tetragonal CaEu2AsBr3 (P4/mmm, no. 123); r2SCAN+rVV10; current spin polarization: 100 %
tetragonal Rb2PtNpO6 (I4/mmm, no. 139); r²SCAN; current spin polarization: -98 %
tetragonal La2Rh2AsPO2 (P4mm, no. 99); r²SCAN; current spin polarization: 17 %
monoclinic Hf3VS8 (C2/m, no. 12); r2SCAN+rVV10; current spin polarization: 97 %